DFT results

| compound | space group | method | result |
|---|---|---|---|
| CaO4Y | Cm, No. 8 | r²SCAN | hole band mass in a direction inclined at 34° to [100] 3.3 m0; hole effective mass along the b axis 12 m0; m_h* (34° from c*) 14 m0 |
| C9H14AgN5S3 | P63/m, No. 176 | r2SCAN+rVV10 | basal-plane hole effective mass 8.6 m0; hole effective mass along the c axis 3.9 m0 |